DFT results

* lanthanum tantalate in Cmmm: SevenNet-l3i5 (machine-learned potential) unit cell volume (12 atoms) 181.0 Å³
* B3AsP2 in Cmc2_1: r2SCAN unit cell volume 295.0 Å³, number of atoms in the cell 24, volume per atom 12.29 Å³
* Ca18Ac9P8NBr36 in P3m1: r2SCAN unit cell volume 2439 Å³, number of formula units Z 1
* Ni2InSn in P4/mmm: LDA unit cell volume 58.93 Å³, number of atoms in the cell 4, volume per atom 14.73 Å³
* chalcopyrite magnesium silicon nitride: PET-OMAD-S (machine-learned potential) unit cell volume 170.3 Å³, number of formula units Z 4
* ZrTaN3 in Pnma: r2SCAN+D3(BJ)-ATM unit cell volume 213.2 Å³, number of atoms in the cell 20
* magnesium tin nitride in R3m: LAK unit cell volume (hexagonal axes, Z = 3) 171.2 Å³
* TiTeHBr in R3m: r2SCAN+D3(BJ)-ATM+SOC unit cell volume (hexagonal axes, Z = 3) 227.2 Å³
* TiNbZn6 in P4/mmm: r2SCAN unit cell volume 117.7 Å³, number of atoms in the cell 8, volume per atom 14.72 Å³
* HfTi3Si4 (hafnium titanium silicide) in Pmmm: SCAN unit cell volume 121.6 Å³, number of formula units Z 1, volume per atom 15.20 Å³
* Zn6Te5Se in P-4m2: PBEsol unit cell volume 323.2 Å³, number of atoms in the cell 12, volume per atom 26.94 Å³
* magnesia in Fm-3m: CHGNet 0.3.0 (machine-learned potential) unit cell volume 77.12 Å³, number of formula units Z 4
* RhNi intermetallic in R-3m: SevenNet-0 (machine-learned potential) unit cell volume (hexagonal axes, Z = 3) 76.47 Å³, volume per atom 12.75 Å³
* CdAu2F8 (cadmium gold fluoride) in C2/m: r2SCAN+rVV10 unit cell volume (22 atoms) 322.6 Å³
* Ge5Te6 in R-3m: r2SCAN unit cell volume (hexagonal axes, Z = 3) 918.1 Å³
* Zr2AlO5 (zirconium aluminum oxide) in Cmcm: PBEsol unit cell volume 396.9 Å³, number of atoms in the cell 32, volume per atom 12.40 Å³
* MoB6O12 in R-3: r2SCAN unit cell volume (hexagonal axes, Z = 3) 602.5 Å³
* Hf8N (hafnium nitride) in Pnnm: r2SCAN unit cell volume 364.7 Å³, number of formula units Z 2
* Mo4FeS8 (molybdenum iron sulfide) in F-43m: PET-OMat-S (machine-learned potential) unit cell volume (Z = 4) 937.1 Å³
* CsAlSeTe in Fmmm: PBEsol unit cell volume (Z = 8) 1050 Å³
* AgCu2Sn intermetallic in Pm: SevenNet-l3i5 (machine-learned potential) unit cell volume 129.8 Å³, number of atoms in the cell 8
* Zn5Te2SSe2 in P1: PET-MAD-S 1.6 (machine-learned potential) unit cell volume 242.0 Å³, number of formula units Z 1
* MgCd2Sc3Ta3 intermetallic in Fmm2: PBEsol unit cell volume 708.7 Å³, number of formula units Z 4
* Hf2GeAs in R-3m: r2SCAN unit cell volume (hexagonal axes) 237.5 Å³, number of formula units Z 3